Simulation summary

At the PBEsol+DMFT level, Mn₂Fe₂PtNi in Amm2 shows a γ of 80.46 mJ/(mol K²).